Calculated properties

- monoclinic TaAsO in P2₁/c, monoclinic: LDA mean density of states in a window of roughly ±0.4 eV centred on E_F 0.424 states/eV per atom
- rhombohedral BaCa₂Zn₂In₂ in R3̄m, rhombohedral: rev-vdW-DF2 mean density of states in a window of roughly ±0.4 eV centred on E_F 0.527 states/eV per atom